DFT results

Crystal; Symmetry; Method; Result
Cd2OSe; I-42d; DFT-PBEsol; lowest Γ-point phonon frequency excluding acoustic modes (imaginary reported as negative) 44.57 cm^-1
MnInCr4S8; F-43m; DFT-r2SCAN; "1D u_rms(Mn) at 298 K 0.091 Å; 1D u_rms(In) at 298 K 0.089 Å; 1D u_rms(Cr) at 298 K 0.081 Å; 1D u_rms(S) at 298 K 0.086 Å"
CuAgAl2C2O2Cl8; P1; HSE06+D3(BJ); bulk modulus K 10 GPa
Tl2NpGeSe4; P2/m; r2SCAN+rVV10; "conduction-band density-of-states effective mass 7.7 m0; N_c at 300 K 5.3e+20 cm⁻³; spacing of the two lowest conduction bands in the spin channel of the CBM 0.00 eV; hole effective mass 0.46 m0; hole density-of-states effective mass 0.53 m0; hole effective density of states (Nv) at 300 K 9.7e+18 cm⁻³"